Simulation summary

With r2SCAN+U, we obtain for Ba3Mn2Ge4O14 (space group #5) a mean atomic volume of 14.5 Å3/atom.
With DFT-r2SCAN, we obtain for Ca4OCl6 (space group #186) an elastic modulus c11 of 70.5 GPa, an elastic modulus c12 of 35.3 GPa, an elastic modulus c13 of 28.0 GPa, an elastic modulus c33 of 78.0 GPa and an elastic modulus c44 of 17.1 GPa.
Calculations on ZnNi3 (space group #139) with TM yield a near-Fermi-level density of states (DOS, window half-width ≈ 0.2 eV) of 1.054 states/eV per atom, an average Fermi velocity of 2.242 10⁵ m/s, a near-E_F spin polarization of -63.98 % and a maximum spin magnetic moment on a single atom of 0.549 μB.
Calculations on Al2Si4O10(O2) (space group #2) (at 300 K) with r2SCAN+rVV10 yield an ω at 50% κ_ph accumulation (100 nm grains) of 138 cm^-1 and an ω at 90% κ_ph accumulation (100 nm grains) of 322 cm^-1.
Calculations on CsRbIn2Cl6 (space group #8) with PET-OMAD-S+D3(BJ) (machine-learned potential) yield a bulk modulus K of 10 GPa.
Calculations on ScLiS2 (space group #160) with DFT-r2SCAN yield a lowest ω_opt(Γ) (< 0 if imaginary) of 132.9 cm^-1, a one-third of the trace of the high-frequency dielectric tensor of 5.401, a mean long-wavelength refractive index of 2.324 and a n_e − n_o of -0.422.
With DFT-HSE06, we obtain for C8H16N2O12Se2V2 (space group #2) a computed band gap of 3.68 eV.
Calculations on RbNiCrF6 (space group #149) with DFT-HSE06 yield a computed direct band gap of 5.75 eV.
With r2SCAN+rVV10 with HSE06 band edges, we obtain for a Ta2O5(110)/BP(110) stack a barrier height for holes going from the film to the substrate of -2.87 eV and a barrier height for electrons going from the substrate to the film of -0.13 eV.
Calculations on CaVF4 (space group #15) with r2SCAN+U yield a Ca root mean square displacement (1D RMSD) at 0 K of 0.047 Å, a V root mean square displacement (1D RMSD) at 0 K of 0.043 Å and a F root mean square displacement (1D RMSD) at 0 K of 0.063 Å.
Calculations on bromine at the oxygen position (BrO) in indium gallium zinc oxide (ZnInGaO4) (space group #160) (site 3a at 0 0 0.36) with DD-RSH-CAM (remark: further charges may be stable) yield a (+/0) thermodynamic transition level above the valence band edge of 4.44 eV and a (+/0) thermodynamic transition level below the conduction band edge of 0.03 eV.
With r2SCAN+rVV10 with HSE06 band edges, we obtain for P-4m2 InGaAs2(001) [zincblende (100)] on I41/a BaWO4(001) a barrier height for holes going from the film to the substrate of 4.67 eV and a barrier height for electrons going from the substrate to the film of -0.991 eV.